DFT results

Q: What does r2SCAN meta-GGA give for Ca2CuAuGa (Cm)?
A: The unit cell volume is 216.6 Å³ and the number of formula units Z is 2.

Task: estimate the HSE06 hybrid DFT result for Ti<sub>3</sub>O<sub>3</sub>N<sub>2</sub> (No. 63).
Answer: unit cell volume 362.2 Å³ and number of atoms in the cell 32

Task: estimate the DFT (PBEsol) result for TaCo4Si5 (P4/mmm).
Answer: unit cell volume 113.2 Å³ and number of formula units Z 1

Task: estimate the PET-OMAD-S+D3(BJ) (machine-learned potential) result for NaAg2Cl3 (I4/mmm).
Answer: unit cell volume (12 atoms) 236.5 Å³

Task: estimate the r2SCAN meta-GGA result for CaIrSn (No. 62).
Answer: unit cell volume 260.9 Å³, number of atoms in the cell 12 and volume per atom 21.74 Å³

Q: What does DFT-LDA give for CsAgF<sub>2</sub> (No. 123)?
A: The unit cell volume is 76.88 Å³ and the number of formula units Z is 1.

Task: estimate the PET-OMat-S (machine-learned potential) result for VAg<sub>4</sub> (No. 12).
Answer: unit cell volume (Z = 2) 173.6 Å³ and volume per atom 17.36 Å³

Task: estimate the DFT (PBEsol) result for In<sub>3</sub>Se<sub>2</sub> (No. 166).
Answer: unit cell volume (hexagonal axes) 388.8 Å³ and number of atoms in the cell 15